Computed values

Compound  Space group  Functional  Result
Zn<sub>2</sub>STe  No. 115  PBEsol  lowest optical-branch frequency at the BZ center (negative for an imaginary mode) 66.07 1/cm; mean linear thermal expansivity at 300 K 7.641 ppm/°C; Grüneisen constant γ at 300 K 0.853; constant-pressure heat capacity at 300 K 94.24 J/(mol K); S_298.15 142.52 J/(mol K)
Mg<sub>2</sub>SrSb<sub>2</sub>  No. 164  PBEsol  lowest optical-branch frequency at the BZ center (negative for an imaginary mode) 74.54 1/cm; mean linear thermal expansivity at 300 K 13.88 ppm/°C; CTE perpendicular to c at 300 K 12.00 ppm/°C; c-axis coefficient of thermal expansion (CTE) at 300 K 17.62 ppm/°C; Grüneisen constant γ at 300 K 1.271; constant-pressure heat capacity at 300 K 120.80 J/(mol K)